DFT results

Formula; Symmetry; Functional; Result
monoclinic AgN₂NaS₂Zr₂; No. 6; r²SCANh; net spin moment 0.00 μB/atom
film of Au₃Cu on InP(001); -; r2SCAN; specific interface energy γ_i 0.57 J/m2